PET-OMat-S (machine-learned potential) gives orthorhombic Ru<sub>3</sub>VZr<sub>2</sub>Si<sub>3</sub> (Amm2) a unit cell volume of 274.9 Å³ and a number of formula units Z of 2.
PET-OMat-S (machine-learned potential) predicts that hexagonal In (indium) (P6<sub>3</sub>/mmc) has a unit cell volume (4 atoms) of 110.5 Å³.